DFT results

With r2SCAN, we obtain for HfTiN2 (R-3m) (remark: the crystal is unstable) a −ΔE_rxn with solid Ni of 0.45 eV per Ni atom.